r²SCAN predicts that Ge8As7Se78S7 glass (remark: a learned potential made the glass) has a static dielectric constant of 8.789.
r2SCAN with HSE06 band edges gives interstitial O in TiO2(B) in C2/m (in the growth that favours it most) a formation energy with Fermi level in mid gap of 2.40 eV.
r²SCAN gives double perovskite Sr2DyRuO6 (remark: 4f levels left out) an energy above hull of 0.0 meV/atom, a density of 6.49 g/cm³ and a net moment without 4f moments of 0.00 μB per formula unit.
HSE06 gives Sr2RuH6 in Fm-3m, No. 225 a calculated smallest direct gap of 3.714 eV.
HSE06 predicts that Ti3Fe2Ga3 in P-62m, No. 189 has a lowest optical phonon at the zone centre (negative if imaginary) of 124.7 cm⁻¹.
HSE06 predicts that SnO in Pmn2_1, No. 31 has a calculated band gap of 2.08 eV. Measurements on SnO (P4/nmm) find a band gap of 0.7 eV (indirect, approximate).
HSE06 gives AgAlSnSe4 in I-4, No. 82 an electronic permittivity of 6.58, a refractive index of 2.57, a birefringence of 0.005, a reflectance below the gap of 0.193 and an electronic polarisability of 29.0 Å³ per formula unit.
r²SCAN gives crystalline Ta3HfN4 on amorphous Al2O3 with 2 O/nm² between them (remark: a learned potential made the glass; this method failed its lab check) an effective work function of 5.441 eV.
PBEsol+DMFT gives Co4Ni2Pd3 in Immm, No. 71 a largest lasting moment of a d shell in the paramagnet of 1.564 μB, a largest instantaneous moment of a d shell of 1.866 μB and a mass enhancement of the quasiparticles of 4.362.
r²SCAN predicts that Hf2RhCu3 in P4mm, No. 99 has a states at the Fermi level per eV per atom of its element (Hf 5d) of 0.65, a states at the Fermi level per eV per atom of its element (Rh 4d) of 0.46 and a states at the Fermi level per eV per atom of its element (Cu 3d) of 0.074.
r2SCAN+rVV10 predicts that Sr2GeAsP in P2_1/m, No. 11 has a plasma frequency of 3.10 eV, a rms Fermi velocity of 6.01 ×10⁵ m/s, a resistivity times mean free path of 34.3 ×10⁻¹⁶ Ω m², a lowest plasma frequency of 0.77 eV, a highest plasma frequency of 5.00 eV and a resistivity times mean free path along best axis of 14.1 ×10⁻¹⁶ Ω m².
HSE06 gives a slab cut parallel to the (100) plane of Ta2WTiC4 (roughly 9 angstroms thick) a calculated band gap of 0.00 eV.
LDA gives HfTiAl in P63/mmc a density of states within about 0.2 eV of the Fermi level of 1.100 states/eV per atom.
HSE06 gives Na2PtRh2O6 in C2/m, No. 12 a calculated band gap of 3.01 eV.
r2SCAN+rVV10 predicts that K3Pm2TbTe6 in C2/m, No. 12 has a volume of 36.0 Å³ per atom.
r2SCAN on a learned potential's paths predicts that migration of the tungsten vacancy in tetragonal W5Si3 (path: the easiest) has a migration barrier of 2.94 eV.